Compound; Space group; Method; Result
Li3Ti4Cl11; P3, no. 143; rev-vdW-DF2; "cell volume V 369.4 Å³; number of atoms in the cell 18; volume per atom 20.52 Å³"
Ce3ZrO8; C2/c, no. 15; PET-OMat-S (machine-learned potential); conventional cell volume (Z = 4) 638.2 Å³
Cu2FeF6; P21/c, no. 14; r2SCAN+U; "volume of the unit cell (Z = 2) 208.8 Å³; volume per atom 11.60 Å³"
LaCuS2; P21/c, no. 14; r2SCAN; unit cell volume (16 atoms) 332.0 Å³